Simulation summary

We ran HSE06 on SiGeS4 (I-4) (-3% biaxial strain in the (100) plane) and found that its lattice constant c is 8.563 Å, its density is 2.833 g/cm³, its mean distance to the nearest neighbour is 2.134 Å, its shortest distance from Si to its first shell of neighbours is 2.115 Å, its longest distance from Si to its first shell of neighbours is 2.124 Å and its strain normal to the (100) plane is 1.390 %.

We ran r2SCAN on LaLiCu2Ni2 (P-3m1) (+2% biaxial strain in the (10-10) plane) and found that its lattice constant c is 6.773 Å, its density is 6.750 g/cm³, its mean distance to the nearest neighbour is 2.495 Å, its shortest distance from La to its first shell of neighbours is 2.971 Å, its longest distance from La to its first shell of neighbours is 3.387 Å and its strain normal to the (10-10) plane is -1.990 %.

We ran r2SCAN on Sc2SiSe (R-3m) (+3% uniaxial strain along [11-20]) and found that its lattice constant c is 19.20 Å, its density is 3.893 g/cm³, its mean distance to the nearest neighbour is 2.714 Å, its shortest distance from Sc to its first shell of neighbours is 2.690 Å, its longest distance from Sc to its first shell of neighbours is 2.830 Å and its mean transverse strain is -0.781 %.

When tetragonal MgLa2Cu3Al4 (#115) (-2.4% biaxial strain in the (100) plane) is calculated with r2SCAN, the lattice constant c is 10.45 Å, the density is 5.174 g/cm³, the mean distance to the nearest neighbour is 2.630 Å, the shortest distance from Al to its first shell of neighbours is 2.400 Å, the longest distance from Al to its first shell of neighbours is 2.685 Å and the strain normal to the (100) plane is 1.854 %.

We ran PBEsol on rhombohedral In2PbFeCl6 (#148) (-0.8% uniaxial strain along [11-20]) and found that its lattice constant c is 16.82 Å, its density is 4.344 g/cm³ and its mean distance to the nearest neighbour is 2.604 Å.

As measured, unstrained Ba2CaCu2Tl2O8 (I4/mmm) has a = 3.856, c = 29.186 Å and a density of 7.46 g/cm³. We ran r2SCAN on tetragonal Ba2CaCu2Tl2O8 (#139) (+0.8% uniaxial strain along [100]) and found that its lattice constant c is 29.94 Å, its density is 7.301 g/cm³, its mean distance to the nearest neighbour is 2.107 Å, its shortest distance from Cu to its first shell of neighbours is 1.918 Å, its longest distance from Cu to its first shell of neighbours is 1.939 Å and its mean transverse strain is -0.243 %.

When orthorhombic Cd3SeTe2 (#21) is calculated with PBEsol (remark: doubtful), the lattice constant c is 10.04 Å.

Measurements on unstrained Bi4Se3 (R-3m) find a = 4.27, c = 39.9 Å (single crystal). We ran r2SCAN+D3(BJ) on laitakarite (Bi4Se3) (R-3m) (+1% biaxial strain in the (10-10) plane) and found that its lattice constant c is 41.18 Å, its density is 8.212 g/cm³, its mean distance to the nearest neighbour is 2.943 Å, its shortest distance from Bi to its first shell of neighbours is 2.878 Å, its longest distance from Bi to its first shell of neighbours is 3.092 Å and its strain normal to the (10-10) plane is -0.806 %.